{"formula": "YSiF7", "sg": "P2_1", "xc": "r2SCAN", "spontaneous polarisation [μC cm⁻²]": 15.7, "upper-bound estimate of the polarization reversal barrier Eb [meV atom⁻¹]": 11.8, "polar double-well depth (upper bound) [meV atom⁻¹]": 11.8, "ideal polarisation reversal field (upper limit) [MV/cm]": 14.9, "total-energy difference E(nonpolar reference) − E(polar) [meV atom⁻¹]": 11.8}
{"formula": "Rh5ZnB2", "sg": "Immm", "xc": "r2SCAN", "ΔHf [eV/atom]": -0.33}
{"formula": "Pb3P4O13", "sg": "P-1", "case": "300 K", "xc": "r2SCAN", "phonon frequency below which 50% of the heat is carried for a grain size of 100 nm [cm⁻¹]": 34, "phonon frequency below which 90% of the heat is carried for a grain size of 100 nm [cm⁻¹]": 466}
{"formula": "CdHg4Se3Te2", "sg": "Imm2", "case": "under biaxial strain of +0.8% in the (001) plane", "xc": "HSE06", "E_strain [meV atom⁻¹]": 0.538, "half-trace of the in-plane stress tensor (compression negative) [GPa]": 0.354}
{"formula": "LiBaP", "sg": "P63/mmc", "case": "electrons", "xc": "HSE06 with spin–orbit coupling", "thermopower at 300 K for a doping level of 1e+18 cm⁻³ [uV/K]": -531, "thermopower at 300 K for a doping level of 1e+19 cm⁻³ [uV/K]": -334, "thermopower at 300 K for a doping level of 1e+20 cm⁻³ [uV/K]": -154, "thermopower at 300 K for a doping level of 1e+21 cm⁻³ [uV/K]": -44}
{"formula": "K2Zn3SiAs4", "sg": "C222", "xc": "r2SCAN", "me* along a [m_0]": 0.18, "electron effective mass along the c axis [m_0]": 0.18, "b-axis electron effective mass [m_0]": 2.5}
{"formula": "MgCuAl", "sg": "Imma", "case": "at p = 20 GPa", "xc": "r2SCAN", "density of states within about 0.2 eV of the Fermi energy [states/eV per atom]": 0.182}
{"formula": "CaV2O5", "sg": "Pmmn", "case": "300 K", "xc": "r2SCAN+U", "heat-carrier mean free path (median) [nm]": 13, "median velocity of the phonons responsible for heat conduction [km/s]": 3.1, "median lifetime of the phonons responsible for heat conduction [ps]": 4.0}
{"formula": "TiTa2CN2", "sg": "P-3m1", "xc": "PET-OMAD-S (machine-learned potential)", "VRH shear modulus G [GPa]": 142.8, "E_Hill [GPa]": 368.4, "elastic tensor component C11 [GPa]": 470.5, "elastic tensor component C12 [GPa]": 177.5, "elastic tensor component C13 [GPa]": 229.9, "elastic tensor component C33 [GPa]": 418.3}
{"formula": "Ba3MgGe2 (010)", "sg": "Ibam", "case": "23.0 Å thin film", "xc": "HSE12+SOC", "calculated lowest direct bandgap [eV]": 0.684}
{"formula": "CuCr2O6", "sg": "P-1", "xc": "r2SCAN+U", "E_hull [meV atom⁻¹]": 75, "density [g/cc]": 3.99}
{"formula": "Y2ZnGa2", "sg": "C2/m", "xc": "r2SCAN", "stiffness matrix element C44 [GPa]": 70.5, "stiffness matrix element C55 [GPa]": 51.5, "stiffness matrix element C66 [GPa]": 60.2, "stiffness matrix element C15 [GPa]": 1.8, "stiffness matrix element C25 [GPa]": 5.1, "stiffness matrix element C35 [GPa]": 2.4}